Ag3IBr2 (Imm2) by r2SCAN+rVV10 shifted to the HSE06 gap → computed absorption onset energy minus bandgap 0.03 eV, photon energy at which the direct absorption coefficient reaches 10 μm⁻¹ 4.04 eV, optical absorption coefficient for vertical transitions at a wavelength of 589 nm 0.00 per μm, photovoltaic efficiency limit of a 0.5 μm film from direct optical transitions 14.1 %
NdCo2As2 (I4/mmm) by PBEsol → volume 15.9 A^3/atom
PdTe₅(100) (P2/m, #10), 5.1 Å film by PBEsol+DMFT → long-time d-shell moment in the paramagnet (maximum over sites) 0.000 Bohr magnetons, maximum instantaneous local moment of a d shell 0.855 Bohr magnetons
bilayer of BiI₃ by r2SCAN+rVV10 (remark: this method failed a lab check: normal stiffness) → normal stiffness 31.0 GPa/nm
chromium monogermanide (CrGe) (P2₁3, #198), at 600 K by r2SCAN → median MFP of heat-carrying phonons 17 nm, median group velocity vg of the heat carriers 2.8 km s⁻¹, median phonon scattering time for heat-carrying modes 5.4 ps
Mg4Se3S (Pm-3m), at 300 K by r2SCAN → phonon thermal conductivity 8.3 W/m·K, lattice thermal conductivity without isotope scattering 8.4 W/m·K, phonon thermal conductivity κph in grains of size 100 nm 3.1 W/m·K, lattice thermal diffusivity 4.2 mm²/s, CV 1.96 MJ/(m³ K), heat-capacity-weighted anharmonic phonon linewidth as a percentage of frequency 6.3
Y₆Bi₃TeSe₂(010) (C2/m, #12), 19.2 Å film by BEEF-vdW (remark: doubtful: it includes the strain energy of another functional's geometry) → surface energy per unit area 0.90 J m-2
SmAsTe (Pnma, #62) by r2SCAN+rVV10 shifted to the HSE06 gap → refractive index extrapolated to infinite wavelength 4.16, high-frequency dielectric constant 17.3, refractive index at a wavelength of 589 nm 4.23, static electronic birefringence 0.538, double refraction for 589 nm light 1.075, photon energy at which the direct absorption coefficient reaches 1 μm⁻¹ 0.55 eV